DFT results

orthorhombic Zr$_{3}$V$_{2}$Ga$_{6}$ in Pmmn by r2SCAN → energy above hull 15 meV/atom, cohesive energy 4.52 eV/atom, states at Fermi level 0.40 per eV per atom, unenhanced Sommerfeld coefficient 10.2 mJ/(mol K²), density 7.00 g/cm³
orthorhombic CaAu$_{2}$Si in Cmcm by r2SCAN → energy above hull 38 meV/atom, cohesive energy 3.99 eV/atom, states at Fermi level 0.41 per eV per atom, unenhanced Sommerfeld coefficient 3.88 mJ/(mol K²), density 9.20 g/cm³, formation energy with spin-orbit coupling -0.614 eV/atom
cubic ordered Hg$_{0.125}$Cd$_{0.875}$Te in F$\bar{4}$3m by r2SCAN+rVV10 → isochoric heat capacity (50 K) 27.0 J/(mol K), isochoric heat capacity (100 K) 41.0 J/(mol K), isochoric heat capacity (200 K) 47.4 J/(mol K), isochoric heat capacity (298 K) 48.8 J/(mol K), isochoric heat capacity (600 K) 49.6 J/(mol K), isochoric heat capacity (1000 K) 49.8 J/(mol K)
hexagonal BaCa$_{2}$In$_{6}$O$_{12}$ in P$\bar{6}$ by r2SCAN → vibrational entropy (50 K) 32 J/(mol K), vibrational entropy (100 K) 118 J/(mol K), vibrational entropy (200 K) 304 J/(mol K), vibrational entropy (298 K) 462 J/(mol K), vibrational entropy (600 K) 790 J/(mol K), vibrational entropy (1000 K) 1048 J/(mol K)
hexagonal LaAuSn in P6$_{3}$mc by r2SCAN → isochoric heat capacity (50 K) 42.3 J/(mol K), isochoric heat capacity (100 K) 63.0 J/(mol K), isochoric heat capacity (200 K) 71.4 J/(mol K), isochoric heat capacity (298 K) 73.2 J/(mol K), isochoric heat capacity (600 K) 74.4 J/(mol K), isochoric heat capacity (1000 K) 74.7 J/(mol K)
triclinic TiNb$_{2}$Mo$_{6}$(001) slab in P$\bar{1}$, 15.1 Å film by PBEsol+DMFT → electronic heat capacity coefficient γ 18.468 mJ/(mol K²)
orthorhombic Ca$_{3}$Au$_{2}$Ge in Cmmm by r2SCAN → energy above hull 78 meV/atom, cohesive energy 3.57 eV/atom, states at Fermi level 0.41 per eV per atom, unenhanced Sommerfeld coefficient 5.88 mJ/(mol K²), density 6.90 g/cm³, formation energy with spin-orbit coupling -0.741 eV/atom
V4Fe5Zn in P4/mmm by r2SCAN → energy above hull 89 meV/atom, cohesive energy 4.38 eV/atom, states at Fermi level 0.84 per eV per atom, unenhanced Sommerfeld coefficient 19.8 mJ/(mol K²), density 7.25 g/cm³
triclinic In$_{2}$O(PO$_{4}$) in P$\bar{1}$ by r2SCAN → vibrational entropy (50 K) 12.0 J/(mol K), vibrational entropy (100 K) 41.6 J/(mol K), vibrational entropy (200 K) 102.4 J/(mol K), vibrational entropy (298 K) 152.8 J/(mol K), vibrational entropy (600 K) 265.6 J/(mol K), vibrational entropy (1000 K) 360.0 J/(mol K)
orthorhombic CaZn$_{5}$Ga$_{7}$ in Imm2 by r2SCAN → energy above hull 110 meV/atom, cohesive energy 2.33 eV/atom, states at Fermi level 0.30 per eV per atom, unenhanced Sommerfeld coefficient 9.2 mJ/(mol K²), density 6.39 g/cm³
corundum-type Mg$_{4}$Nb$_{2}$O$_{9}$ by a learned potential, quasi-harmonic to first order, at constant pressure, without any electrons' part, on a structure that the potential relaxed and DFT didn't → heat capacity at constant pressure at 300 K by a learned potential 279 J/(mol K)
cubic CoNi$_{7}$ in Fm$\bar{3}$m by r2SCAN → vibrational entropy (50 K) 8.0 J/(mol K), vibrational entropy (100 K) 48.0 J/(mol K), vibrational entropy (200 K) 140.8 J/(mol K), vibrational entropy (298 K) 210.4 J/(mol K), vibrational entropy (600 K) 343.2 J/(mol K), vibrational entropy (1000 K) 444.0 J/(mol K)